First-principles data

tetragonal YScOSe2 (P4/nmm, tetragonal), at a temperature of 300 K / DFT (r2SCAN) / frequency below which heat is carried in 100 nm grains (50%) 98 cm-1 / frequency below which heat is carried in 100 nm grains (90%) 411 cm-1
Ba2Y2O5 (P4/mmm) / DFT (r2SCAN) / density 5.46 g/cm³
chlorine interstitial at the NiSi0.5Ge0.5(10-1)/Si0.5Ge0.5(111) interface, 1.88×10¹⁴ atoms/cm² / DFT (r2SCAN) (remark: the Fermi level reaches a band edge; an idealized interface; this method failed its lab check) / electron barrier 0.59 eV / hole barrier 0.01 eV
triclinic CuSnF6 (P-1, triclinic), at a temperature of 300 K / DFT (r2SCAN) / lattice thermal conductivity (a) 4.0 W/(m K) / lattice thermal conductivity (b) 3.2 W/(m K) / lattice thermal conductivity (c) 4.9 W/(m K)